DFT results

With GGA-PBEsol, we obtain for AsRhF₆ [No. 148] a volume of the unit cell (hexagonal axes) of 318.6 Å³, a number of atoms in the cell of 24 and a volume per atom of 13.28 Å³.
Calculations on Mg₅NaB₁₀C₂ [No. 38] with r²SCAN yield a cell volume V of 334.8 Å³, a number of atoms in the cell of 36 and a volume per atom of 9.300 Å³.
Calculations on SnAu₂BaSe₄ [No. 23] with r2SCAN+rVV10 yield a volume of the conventional unit cell of 460.5 Å³ and a number of formula units Z of 2.
Calculations on MgZnSSe [P4/mmm] with GGA-PBEsol yield a unit cell volume of 71.79 Å³, a number of atoms in the cell of 4 and a volume per atom of 17.95 Å³.
With GGA-PBEsol, we obtain for In3NPSb [P1] a volume of the unit cell (6 atoms) of 143.9 Å³.
Calculations on AlGaInBSb₄ [No. 8] with GGA-PBE yield a unit cell volume (Z = 2) of 453.9 Å³.
With GGA-PBEsol, we obtain for Ni₅PdMn₂ [No. 47] a unit cell volume (8 atoms) of 91.10 Å³.
Calculations on Hf₃Sr₃Sb₂P₄ [No. 2] with PET-MAD-S 1.6 (machine-learned potential) yield a unit cell volume (12 atoms) of 299.5 Å³ and a volume per atom of 24.96 Å³.
Calculations on Ga₂NiRuCa [No. 119] with r²SCAN yield a conventional cell volume of 174.9 Å³, a number of formula units Z of 2 and a volume per atom of 17.49 Å³.
With r²SCAN, we obtain for PdIrO4 [P2/m] a volume of the unit cell of 64.14 Å³, a number of formula units Z of 1 and a volume per atom of 10.69 Å³.
Calculations on CsGeIBr₂ [No. 100] with r2SCAN+rVV10 yield a unit cell volume of 357.4 Å³ and a number of formula units Z of 2.
Calculations on SrSe₂ [No. 15] with optB88-vdW yield a volume of the unit cell of 351.6 Å³ and a number of atoms in the cell of 12.